First-principles data

| compound | symmetry | method | result |
|---|---|---|---|
| CrHfO6Sr2 | Fm-3m, cubic | r²SCAN | unit cell volume (Z = 4) 496.3 Å³ |
| sodium aluminum double tungstate | P-3m1, trigonal | HSE06 | unit cell volume (Z = 1) 171.4 Å³; volume per atom 14.28 Å³ |
| AsBNb2 | P63/mmc, hexagonal | PBEsol | unit cell volume 116.4 Å³; number of atoms in the cell 8 |
| C2CsF2O6Rb5 | Pm, monoclinic | HISS+SOC | unit cell volume 312.6 Å³; number of formula units Z 1; volume per atom 19.54 Å³ |
| ScNb3Al12 | P4mm | PBE | unit cell volume 261.3 Å³; number of atoms in the cell 16 |
| AsInNi5 | P4/mmm, tetragonal | SevenNet-0 (machine-learned potential) | unit cell volume (7 atoms) 92.39 Å³ |
| HO2Tl | Pa-3, cubic | LAK | unit cell volume 175.1 Å³; number of formula units Z 4 |
| RbCaVI5Cl | P1 | PET-OMat-S (machine-learned potential) | unit cell volume 391.3 Å³; number of formula units Z 1 |
| Mg2SiTe4 | I-42m, tetragonal | r²SCAN | unit cell volume (14 atoms) 486.2 Å³; volume per atom 34.73 Å³ |
| rock-salt lead monoselenide | Fm-3m, cubic | PBEsol | unit cell volume 227.1 Å³; number of formula units Z 4 |
| strontium bismuth niobium oxide | Cmc21, orthorhombic | r2SCAN0 | unit cell volume 766.1 Å³; number of atoms in the cell 56; volume per atom 13.68 Å³ |
| B2MoO6Sr | R-3, rhombohedral | r2SCAN+U | unit cell volume (hexagonal axes, 30 atoms) 353.4 Å³; volume per atom 11.78 Å³ |
| thorianite (thorium oxide) | - | MACE-MPA-0 (a learned potential that was trained on PBE), at its own relaxed structure and not DFT's | unit cell volume (12 atoms) 176.9 Å³ |
| NZnZr2 | Cmcm, orthorhombic | N12 | unit cell volume (Z = 4) 244.1 Å³; volume per atom 15.26 Å³ |
| Ni6CuAgGa4 | I4/mmm | PBEsol | unit cell volume (Z = 2) 287.1 Å³ |
| KCuF4 | Pnma | r2SCAN+rVV10 | unit cell volume (Z = 8) 668.6 Å³; volume per atom 13.93 Å³ |